Calculations on NiSiGe (#216) (with the lattice vectors of NiAlGe) with DFT-r2SCAN yield a mean nearest-neighbour distance of 2.421 Å and an average distance from the Si site to its 4 nearest neighbors of 2.421 Å.

Calculations on the (1 1 0) surface plane of TlHgYMg (#216) (film thickness 10.2 Å) with DFT-PBEsol yield a mean nearest-neighbour distance of 3.057 Å, a distance between the top and bottom atomic planes of the slab of 8.391 Å and a minimum atomic pair distance r_min of 3.012 Å.

Calculations on the (0 0 1) surface plane of Sn4AgSb5 (#139) (film thickness 15.0 Å) with DFT-r2SCAN yield a mean nearest-neighbour distance of 2.962 Å, a distance between the top and bottom atomic planes of the slab of 12.24 Å and a minimum atomic pair distance r_min of 2.842 Å.

With DFT-r2SCAN, we obtain for SnZnPb2S4 (#25) (with the lattice vectors of Pb2CdSnS4) a mean nearest-neighbour distance of 2.710 Å and an average distance from the Zn site to its 6 nearest neighbors of 2.791 Å.

With DFT-HSE06, we obtain for the (0 1 0) surface plane of Zn2BeS3 (#44) (film thickness 11.0 Å) a mean nearest-neighbour distance of 2.175 Å, a distance between the top and bottom atomic planes of the slab of 9.246 Å and a minimum atomic pair distance r_min of 2.077 Å.

Calculations on RhRbCs3O4 (#8) (under +1.8% shear between [010] and [100]) with DFT-r2SCAN yield a mean nearest-neighbour distance of 2.361 Å, a smallest first-neighbour distance of rhodium of 1.916 Å and a largest Rh–ligand distance in the first coordination shell of 1.921 Å.

Calculations on Hf4CuZnN2 (P-6m2) (on the lattice of Hf4AuZnN2) with DFT-r2SCAN yield a mean nearest-neighbour distance of 2.411 Å and an average distance from the Cu site to its 12 nearest neighbors of 3.033 Å.

Calculations on a slab model of the (110) surface of Sn2Ca2AsP (thickness ~12 Å, Ba replacing the outermost Ca atoms) with DFT-PBEsol yield a mean nearest-neighbour distance of 2.639 Å, a thickness t measured between outermost atomic centres of 9.642 Å and a substituent–host NN distance in the slab of 2.978 Å.